First-principles data

Compound	Symmetry	Theory	Remark	Net moment [μB/formula unit]
Na$_2$PbIn$_2$O$_6$	C2/m	DFT (r2SCAN)	-	0.00
gadolinium arsenide (GdAs)	Fm-3m	LAK	in its own antiferromagnetic order	0.00
MgMn$_3$SeTe$_3$	Amm2	DFT (PBEsol)	not the ground state	14.98
Ti$_2$NbSn	P4$_2$/mmc	DFT (PBE)	-	0.49